Computed values

N-type carriers in WTe<sub>2</sub> (#160) was studied in HSE06 + SOC, where its Seebeck coefficient at 600 K (doping 1e+18 per cm³) equals -634 μV/K, its Seebeck coefficient at 600 K (doping 1e+19 per cm³) equals -438 μV/K, its Seebeck coefficient at 600 K (doping 1e+20 per cm³) equals -251 μV/K and its Seebeck coefficient at 600 K (doping 1e+21 per cm³) equals -99 μV/K.